DFT results

Boltzmann equation in PET-MAD, on a structure that the potential relaxed and DFT didn't gives Ag2ZnSiO4 (P21/c) (temperature: 300) a coherence fraction κC/κL at room temperature (MLIP, BTE) of 46.52 %, a τ_4ph⁻¹/τ_tot⁻¹ for heat-carrying phonons at room temperature (machine-learned potential, Boltzmann equation) of 18.0 %, a phonon mean free path at 50% cumulative lattice thermal conductivity at room temperature (BTE, machine-learning potential) of 2.9 nm, a κ_lat (a axis, 300 K, MLIP-BTE) of 1.00 W m⁻¹ K⁻¹, a lattice thermal conductivity κb at room temperature from BTE calculations with an ML potential of 0.67 W m⁻¹ K⁻¹ and a c-axis phonon thermal conductivity κph at room temperature (Boltzmann transport equation, MLFF) of 0.74 W m⁻¹ K⁻¹.